Calculated properties

## calcium metaniobate (010)/silica (110) [I-42d]
r2SCAN+rVV10 results
shortest distance across: 1.64 Å

## LaSb5O12 (10-14)/copper germanium sulfide (010)
r2SCAN+rVV10 results
shortest distance across: 1.62 Å

## CaNb2O4 (100)/orthorhombic barium titanate (010)
r2SCAN+rVV10 results
shortest distance across: 2.07 Å